Formula	Space group	Case	Method	Result
Ag1 Cu1 Hg1 S4 Sn1	I-4, No. 82	+2.25% biaxial strain in the (001) plane	r²SCAN	lowest zone-centre optic mode frequency (negative when imaginary) 33.08 cm⁻¹
LaNi2P2 (lanthanum nickel phosphide)	I4/mmm, No. 139	-	MACE-MPA-0 (machine-learned potential)	lowest zone-centre optic mode frequency (negative when imaginary) 53.81 cm⁻¹
RuGe2 (ruthenium germanide)	C2/m, No. 12	+1% uniaxial strain along [100]	r²SCAN	lowest zone-centre optic mode frequency (negative when imaginary) 122.8 cm⁻¹
ordered W0.25Mo0.75S0.25Se1.75	P3m1, No. 156	at 6 GPa	rVV10	lowest zone-centre optic mode frequency (negative when imaginary) 25.79 cm⁻¹
Ta2ZrN3	Ima2	-	PBEsol	lowest zone-centre optic mode frequency (negative when imaginary) 128.7 cm⁻¹; electron-phonon mass enhancement parameter λ 0.278; 300 K electron mean free path 8.952 nm
CsKSe (cesium potassium selenide)	R-3m, No. 166	-	r2SCAN+D4	lowest zone-centre optic mode frequency (negative when imaginary) 38.85 cm⁻¹; mean clamped-ion dielectric constant 3.238; n_avg (long-wavelength limit, mean over directions) 1.800; Δn (ne − no) -0.018
W-Mo-Au-Al compound WMoAuAl5	Pmm2, No. 25	-	PET-MAD-S 1.6 (machine-learned potential)	lowest zone-centre optic mode frequency (negative when imaginary) 74.39 cm⁻¹
Al4 As1 N1 P2	P-4m2, No. 115	-	r²SCAN	lowest zone-centre optic mode frequency (negative when imaginary) 96.34 cm⁻¹; lattice thermal conductivity (κxx + κyy + κzz)/3 at 300 K 24.54 W/mK; lattice thermal conductivity perpendicular to the c axis at 300 K 28.66 W/mK; mean phonon thermal conductivity κph at 300 K, excluding phonon-isotope scattering 24.54 W/mK
Sr2ThS4 (strontium thorium sulfide)	Cmmm, No. 65	-	PBEsol	lowest zone-centre optic mode frequency (negative when imaginary) 47.12 cm⁻¹; mean clamped-ion dielectric constant 4.598; n_avg (long-wavelength limit, mean over directions) 2.144
Cl2 Mg3 Te2	I2_13, No. 199	-	r²SCAN	lowest zone-centre optic mode frequency (negative when imaginary) 35.87 cm⁻¹; mean clamped-ion dielectric constant 4.847; n_avg (long-wavelength limit, mean over directions) 2.202; Δn (ne − no) 0.000
MgZnRb2F6	Fm-3m	-	PET-MAD-S 1.6 (machine-learned potential)	lowest zone-centre optic mode frequency (negative when imaginary) 115.9 cm⁻¹
YIr4In	F-43m	-	PBEsol	lowest zone-centre optic mode frequency (negative when imaginary) -59.08 cm⁻¹
wolframite-type ScTaO4	P2/c	-	r²SCAN	lowest zone-centre optic mode frequency (negative when imaginary) 115.6 cm⁻¹; mean clamped-ion dielectric constant 4.662; n_avg (long-wavelength limit, mean over directions) 2.159
MgVN2 (magnesium vanadium nitride)	R-3m, No. 166	-	PBEsol	lowest zone-centre optic mode frequency (negative when imaginary) 134.0 cm⁻¹
Mg6SO3Se2	P1	+3% biaxial strain in the (100) plane, other dimensions held	r²SCAN	lowest zone-centre optic mode frequency (negative when imaginary) 79.45 cm⁻¹; mean clamped-ion dielectric constant 3.970; n_avg (long-wavelength limit, mean over directions) 1.993
Ir-Pt-Zn compound IrPt2Zn	P4/mmm, No. 123	-	optB88-vdW	lowest zone-centre optic mode frequency (negative when imaginary) 96.91 cm⁻¹